Within r2SCAN, BSZr$_{2}$ in R$\bar{3}$m is found to have a B$_{0}$ of 144 GPa.